Calculated properties

At the r2SCAN level, trigonal K₂Cd₃SiP₄ (#164) shows a unit cell volume of 489.8 Å³ and a number of atoms in the cell of 20.
According to r²SCAN+rVV10, orthorhombic Bi₂Sn₂Se₂S₃ (#62) has a unit cell volume (36 atoms) of 948.2 Å³.
According to rigid-ion Morse (force field), tetragonal BaSr₂Ti₃O₉ (#123) has a unit cell volume (15 atoms) of 184.9 Å³.
According to r2SCAN, orthorhombic Sc₃ZrSi₈ (#25) has a unit cell volume (Z = 1) of 201.6 Å³.